Computed values

crystal  symmetry  functional  wavelength of the reflectance dip [nm]  reflectance at the local minimum of the reflection spectrum [%]
Au$_3$In$_2$  No. 164  DFT (r2SCAN)  520  69
YZr$_2$Ir$_3$  No. 123  DFT (r2SCAN)  440  39
TaCo$_3$Ga$_2$  No. 164  DFT (r2SCAN)  460  48
LaAuSi  No. 71  DFT (r2SCAN)  600  43